DFT results

At the r²SCAN level, α-NbO5P shows a self-trapped electron level depth of 1.46 eV, a self-trapping energy EST for electrons of 0.64 eV and a depth of the small electron polaron state localised on niobium of 1.46 eV.